Calculated properties

crystal, space group, method, magnetic moment [μB per formula unit]
triclinic F6K3Ti, P-1, r2SCAN+U, 1.0
CsKGeF6, P63mc, DFT-r2SCAN, 0.00
In31PTe32S16, Cm, HSEsol, 0.00
monoclinic Au5BO4, P21/c, DFT-r2SCAN, 0.00